First-principles data

formula & space group & case & measured & theory & remark & result \\
\hline
Co$_{2}$GeO$_{3}$ & P$\bar{1}$ & at T = 300 K & - & r2SCAN+U & - & frequency below which heat is carried (50%) 51 cm-1; frequency below which heat is carried (90%) 152 cm-1 \\
rock-salt yttrium monotelluride & - & - & - & r2SCAN+rVV10 & - & reflectance (450 nm) 9 %; reflectance (550 nm) 27 %; reflectance (633 nm) 48 %; reflectance (650 nm) 52 % \\
tetragonal Dy1 Ge2 Pd2 & I4/mmm, No. 139 & - & - & r²SCAN & - & states at the Fermi level per eV per atom of its element (Dy 5d) 0.66; states at the Fermi level per eV per atom of its element (Pd 4d) 0.34; states at the Fermi level per eV per atom of its element (Ge 4s) 0.046; states at the Fermi level per eV per atom of its element (Ge 4p) 0.34 \\
Gd$_{5}$Te$_{7}$ & C2/m & - & - & r²SCAN & - & volume 35.1 Å³/atom \\
film of ZnO(10$\bar{1}$0) on ilmenite-type CaSnO$_{3}$(01$\bar{1}$2) & - & - & - & r2SCAN+rVV10 & - & work of separation 1.33 J/m²; shortest distance across 2.02 Å; interface dipole 1.35 eV \\
lanthanum sesquiselenide (La$_{2}$Se$_{3}$) & R$\bar{3}$c & - & La2Se3 (I-43d): band gap = 2.3 eV & HSE06 & - & computed band gap 3.13 eV \\
CdCr$_{8}$Mg$_{2}$Pd$_{9}$Pt$_{4}$ & P4/mmm & - & - & r2SCANh & - & density 10.70 g/cm³; energy above competing phases 17 meV/atom \\
CuIrPdS$_{4}$ & Imma & - & - & r²SCAN & - & colour CIELAB (L*) 66; colour CIELAB (a*) 6; colour CIELAB (b*) -2; colour CIELAB (C*) 7 \\
Cu$_{2}$RuSc & P4/mmm & - & - & r²SCAN & - & absorption of a small sphere in water (400 to 700 nm) 11 μm²/μm³; absorption of a small sphere in water (700 to 1350 nm) 3.2 μm²/μm³ \\
amorphous Zn$_{0.47}$In$_{0.39}$Sn$_{0.14}$O$_{1.335}$ & - & - & - & r2SCAN+rVV10 & a learned potential made the glass & density 6.349 g/cm³; Young's modulus 106.758 GPa; mean coordination of the cations 4.996; mean bond length 2.075 Å; formation energy -1.685 eV/atom \\
bismuth oxyselenide (Bi$_{2}$O$_{2}$Se) & C2/c & hole carriers & - & HSE06 + spin-orbit coupling & - & highest power factor over relaxation time (300 K) 26 ×10¹⁰ W/(m K² s); highest power factor over relaxation time (600 K) 50 ×10¹⁰ W/(m K² s); highest power factor over relaxation time (900 K) 62 ×10¹⁰ W/(m K² s) \\
PdNi2In & P4/mmm & - & - & PET-OMat-S (machine-learned potential) & - & bulk modulus 149 GPa \\
In$_{2}$SSe & - & freestanding sheet, bilayer, parallel stacking, S over Se & - & HSE06@PBE & - & computed smallest direct gap 2.075 eV \\
Bi$_{2}$Cu$_{2}$Sr & P2$_{1}$/m & - & - & r2SCAN+rVV10 & - & states at Fermi level with spin-orbit coupling 0.27 per eV per atom \\
amorphous Si$_{0.3333}$O$_{0.6667}$ & - & zirconium dopant on a silicon site, site-averaged, E$_{F}$ at the VBM, referenced to ω-Zr and elemental Si & - & r²SCAN & the same calculation in HSE06 failed its lab check; a learned potential made the glass & formation energy (charge 0) -0.84 eV; formation energy (charge -1) 5.32 eV \\
GaSiTa$_{3}$ & Cmmm & - & - & r²SCAN & - & absorption of a small sphere in water (400 to 700 nm) 13 μm²/μm³; absorption of a small sphere in water (700 to 1350 nm) 4.9 μm²/μm³ \\